Calculated properties

| Compound | Space group | Functional | Result |
|---|---|---|---|
| ScMgGaAl | Pmmm | r²SCAN | orbital-resolved DOS at E_F for Sc 3d (eV⁻¹ per Sc atom) 0.56; orbital-resolved DOS at E_F for Ga 4s (eV⁻¹ per Ga atom) 0.015; orbital-resolved DOS at E_F for Ga 4p (eV⁻¹ per Ga atom) 0.19; orbital-resolved DOS at E_F for Al 3p (eV⁻¹ per Al atom) 0.20 |
| VRhAl2 | P4/mmm, No. 123 | r²SCAN | orbital-resolved DOS at E_F for V 3d (eV⁻¹ per V atom) 1.76; orbital-resolved DOS at E_F for Rh 4d (eV⁻¹ per Rh atom) 0.26; orbital-resolved DOS at E_F for Al 3p (eV⁻¹ per Al atom) 0.17 |
| AgZn5Ga2 | I4/mmm | r²SCAN | orbital-resolved DOS at E_F for Ag 4d (eV⁻¹ per Ag atom) 0.048; orbital-resolved DOS at E_F for Zn 3d (eV⁻¹ per Zn atom) 0.008; orbital-resolved DOS at E_F for Ga 4s (eV⁻¹ per Ga atom) 0.099; orbital-resolved DOS at E_F for Ga 4p (eV⁻¹ per Ga atom) 0.35 |
| CoSnAs | P21/c, No. 14 | r²SCAN | orbital-resolved DOS at E_F for Co 3d (eV⁻¹ per Co atom) 0.58; orbital-resolved DOS at E_F for Sn 5s (eV⁻¹ per Sn atom) 0.027; orbital-resolved DOS at E_F for Sn 5p (eV⁻¹ per Sn atom) 0.31; orbital-resolved DOS at E_F for As 4s (eV⁻¹ per As atom) 0.032; orbital-resolved DOS at E_F for As 4p (eV⁻¹ per As atom) 0.33 |
| HfSi2 (hafnium disilicide) | P6222, No. 180 | r²SCAN | orbital-resolved DOS at E_F for Hf 5d (eV⁻¹ per Hf atom) 0.57; orbital-resolved DOS at E_F for Si 3p (eV⁻¹ per Si atom) 0.16 |
| Nb2V2W | Cmcm, No. 63 | r²SCAN | orbital-resolved DOS at E_F for Nb 4d (eV⁻¹ per Nb atom) 0.75; orbital-resolved DOS at E_F for V 3d (eV⁻¹ per V atom) 1.12; orbital-resolved DOS at E_F for W 5d (eV⁻¹ per W atom) 0.54 |
| LaSc5In6 | Immm, No. 71 | r²SCAN | orbital-resolved DOS at E_F for La 5d (eV⁻¹ per La atom) 0.78; orbital-resolved DOS at E_F for La 4f (eV⁻¹ per La atom) 0.11; orbital-resolved DOS at E_F for Sc 3d (eV⁻¹ per Sc atom) 0.83; orbital-resolved DOS at E_F for In 5s (eV⁻¹ per In atom) 0.045; orbital-resolved DOS at E_F for In 5p (eV⁻¹ per In atom) 0.17 |
| YAu6In2 | C2/m, No. 12 | r²SCAN | orbital-resolved DOS at E_F for Y 4d (eV⁻¹ per Y atom) 0.47; orbital-resolved DOS at E_F for Au 5d (eV⁻¹ per Au atom) 0.086; orbital-resolved DOS at E_F for In 5s (eV⁻¹ per In atom) 0.17; orbital-resolved DOS at E_F for In 5p (eV⁻¹ per In atom) 0.31 |
| MgZrPtAu | F-43m, No. 216 | r²SCAN | orbital-resolved DOS at E_F for Zr 4d (eV⁻¹ per Zr atom) 1.09; orbital-resolved DOS at E_F for Pt 5d (eV⁻¹ per Pt atom) 0.27; orbital-resolved DOS at E_F for Au 5d (eV⁻¹ per Au atom) 0.13 |
| MgSnBi2 | I-42d, No. 122 | r²SCAN+rVV10 | orbital-resolved DOS at E_F for Sn 5s (eV⁻¹ per Sn atom) 0.00; orbital-resolved DOS at E_F for Sn 5p (eV⁻¹ per Sn atom) 0.001; orbital-resolved DOS at E_F for Bi 6s (eV⁻¹ per Bi atom) 0.00; orbital-resolved DOS at E_F for Bi 6p (eV⁻¹ per Bi atom) 0.004 |
| Y2Zr | I4/mmm | r²SCAN | orbital-resolved DOS at E_F for Y 4d (eV⁻¹ per Y atom) 0.94; orbital-resolved DOS at E_F for Zr 4d (eV⁻¹ per Zr atom) 0.68 |
| Co2ZrGa | P63/mmc, No. 194 | r²SCAN | orbital-resolved DOS at E_F for Co 3d (eV⁻¹ per Co atom) 0.48; orbital-resolved DOS at E_F for Zr 4d (eV⁻¹ per Zr atom) 0.59; orbital-resolved DOS at E_F for Ga 4s (eV⁻¹ per Ga atom) 0.033; orbital-resolved DOS at E_F for Ga 4p (eV⁻¹ per Ga atom) 0.40 |
| Hf6CuSn2 | P-62m | r²SCAN | orbital-resolved DOS at E_F for Hf 5d (eV⁻¹ per Hf atom) 0.88; orbital-resolved DOS at E_F for Cu 3d (eV⁻¹ per Cu atom) 0.16; orbital-resolved DOS at E_F for Sn 5s (eV⁻¹ per Sn atom) 0.007; orbital-resolved DOS at E_F for Sn 5p (eV⁻¹ per Sn atom) 0.17 |
| Pd6ZnAs | P4/mmm, No. 123 | r²SCAN | orbital-resolved DOS at E_F for Pd 4d (eV⁻¹ per Pd atom) 0.76; orbital-resolved DOS at E_F for Zn 3d (eV⁻¹ per Zn atom) 0.006; orbital-resolved DOS at E_F for As 4s (eV⁻¹ per As atom) 0.005; orbital-resolved DOS at E_F for As 4p (eV⁻¹ per As atom) 0.22 |
| NpSi | Pnma | r²SCAN | orbital-resolved DOS at E_F for Np 6d (eV⁻¹ per Np atom) 0.55; orbital-resolved DOS at E_F for Np 5f (eV⁻¹ per Np atom) 0.41; orbital-resolved DOS at E_F for Si 3p (eV⁻¹ per Si atom) 0.16 |
| Ti5N2 | C2/c, No. 15 | r²SCAN | orbital-resolved DOS at E_F for Ti 3d (eV⁻¹ per Ti atom) 0.67; orbital-resolved DOS at E_F for N 2p (eV⁻¹ per N atom) 0.051 |
| Cr2AlB2 | P4/mbm | r²SCAN | orbital-resolved DOS at E_F for Cr 3d (eV⁻¹ per Cr atom) 0.95; orbital-resolved DOS at E_F for Al 3p (eV⁻¹ per Al atom) 0.066; orbital-resolved DOS at E_F for B 2p (eV⁻¹ per B atom) 0.046 |
| CaIrZnSi2 | I-4m2, No. 119 | r²SCAN | orbital-resolved DOS at E_F for Ca 3d (eV⁻¹ per Ca atom) 0.41; orbital-resolved DOS at E_F for Ir 5d (eV⁻¹ per Ir atom) 0.85; orbital-resolved DOS at E_F for Zn 3d (eV⁻¹ per Zn atom) 0.027; orbital-resolved DOS at E_F for Si 3p (eV⁻¹ per Si atom) 0.39 |
| ordered RuI1.5Br1.5 | Pm, No. 6 | r²SCAN+rVV10 | orbital-resolved DOS at E_F for Ru 4d (eV⁻¹ per Ru atom) 0.37; orbital-resolved DOS at E_F for I 5p (eV⁻¹ per I atom) 0.14; orbital-resolved DOS at E_F for Br 4p (eV⁻¹ per Br atom) 0.077 |
| Hf4C2BiS | P-6m2, No. 187 | r²SCAN | orbital-resolved DOS at E_F for Hf 5d (eV⁻¹ per Hf atom) 0.40; orbital-resolved DOS at E_F for C 2p (eV⁻¹ per C atom) 0.047; orbital-resolved DOS at E_F for Bi 6s (eV⁻¹ per Bi atom) 0.021; orbital-resolved DOS at E_F for Bi 6p (eV⁻¹ per Bi atom) 0.41; orbital-resolved DOS at E_F for S 3p (eV⁻¹ per S atom) 0.028 |
| Ca3Ni2Sn3 | C2/m, No. 12 | r²SCAN | orbital-resolved DOS at E_F for Ca 3d (eV⁻¹ per Ca atom) 0.29; orbital-resolved DOS at E_F for Ni 3d (eV⁻¹ per Ni atom) 0.62; orbital-resolved DOS at E_F for Sn 5s (eV⁻¹ per Sn atom) 0.050; orbital-resolved DOS at E_F for Sn 5p (eV⁻¹ per Sn atom) 0.60 |
| Au12Zn3Al | P4/mmm, No. 123 | r²SCAN | orbital-resolved DOS at E_F for Au 5d (eV⁻¹ per Au atom) 0.10; orbital-resolved DOS at E_F for Zn 3d (eV⁻¹ per Zn atom) 0.003; orbital-resolved DOS at E_F for Al 3p (eV⁻¹ per Al atom) 0.58 |
| ScNbNi6 | Pmm2 | r²SCAN | orbital-resolved DOS at E_F for Sc 3d (eV⁻¹ per Sc atom) 0.33; orbital-resolved DOS at E_F for Nb 4d (eV⁻¹ per Nb atom) 0.52; orbital-resolved DOS at E_F for Ni 3d (eV⁻¹ per Ni atom) 0.37 |
| La3Co3Al | Cmcm | r²SCAN | orbital-resolved DOS at E_F for La 5d (eV⁻¹ per La atom) 0.58; orbital-resolved DOS at E_F for La 4f (eV⁻¹ per La atom) 0.073; orbital-resolved DOS at E_F for Co 3d (eV⁻¹ per Co atom) 0.48; orbital-resolved DOS at E_F for Al 3p (eV⁻¹ per Al atom) 0.48 |
| MoAlB MAB phase | - | r²SCAN | orbital-resolved DOS at E_F for Mo 4d (eV⁻¹ per Mo atom) 0.52; orbital-resolved DOS at E_F for Al 3p (eV⁻¹ per Al atom) 0.065; orbital-resolved DOS at E_F for B 2p (eV⁻¹ per B atom) 0.041 |
| MnCu7 | Fm-3m, No. 225 | r²SCAN | orbital-resolved DOS at E_F for Mn 3d (eV⁻¹ per Mn atom) 0.40; orbital-resolved DOS at E_F for Cu 3d (eV⁻¹ per Cu atom) 0.10 |
| Ti6C2O3N | C2/m | r²SCAN | orbital-resolved DOS at E_F for Ti 3d (eV⁻¹ per Ti atom) 0.79; orbital-resolved DOS at E_F for C 2p (eV⁻¹ per C atom) 0.051; orbital-resolved DOS at E_F for O 2p (eV⁻¹ per O atom) 0.083; orbital-resolved DOS at E_F for N 2p (eV⁻¹ per N atom) 0.038 |
| YRh3Si2 | Imma | r²SCAN | orbital-resolved DOS at E_F for Y 4d (eV⁻¹ per Y atom) 0.23; orbital-resolved DOS at E_F for Rh 4d (eV⁻¹ per Rh atom) 0.13; orbital-resolved DOS at E_F for Si 3p (eV⁻¹ per Si atom) 0.10 |
| Hf4Mo2C3As3 | C2/c, No. 15 | r²SCAN | orbital-resolved DOS at E_F for Hf 5d (eV⁻¹ per Hf atom) 0.32; orbital-resolved DOS at E_F for Mo 4d (eV⁻¹ per Mo atom) 0.69; orbital-resolved DOS at E_F for C 2p (eV⁻¹ per C atom) 0.070; orbital-resolved DOS at E_F for As 4s (eV⁻¹ per As atom) 0.009; orbital-resolved DOS at E_F for As 4p (eV⁻¹ per As atom) 0.090 |
| SrMg2GaSi | I4mm, No. 107 | r²SCAN | orbital-resolved DOS at E_F for Sr 4d (eV⁻¹ per Sr atom) 0.26; orbital-resolved DOS at E_F for Ga 4s (eV⁻¹ per Ga atom) 0.020; orbital-resolved DOS at E_F for Ga 4p (eV⁻¹ per Ga atom) 0.60; orbital-resolved DOS at E_F for Si 3p (eV⁻¹ per Si atom) 0.20 |
| Pd3PtAg | C2/m, No. 12 | r²SCAN | orbital-resolved DOS at E_F for Pd 4d (eV⁻¹ per Pd atom) 1.12; orbital-resolved DOS at E_F for Pt 5d (eV⁻¹ per Pt atom) 1.55; orbital-resolved DOS at E_F for Ag 4d (eV⁻¹ per Ag atom) 0.12 |
| AuCu3-type YIn3 | Pm-3m | r²SCAN | orbital-resolved DOS at E_F for Y 4d (eV⁻¹ per Y atom) 0.58; orbital-resolved DOS at E_F for In 5s (eV⁻¹ per In atom) 0.14; orbital-resolved DOS at E_F for In 5p (eV⁻¹ per In atom) 0.29 |